DFT results

[r2SCAN with HSE06 band edges] BeSiAsP [Cc, No. 9], Si-site vacancy (V_Si) (remark: further charges may be stable): FWHM at 300 K of the luminescence from electron capture by a centre of charge +1 = 0.34 eV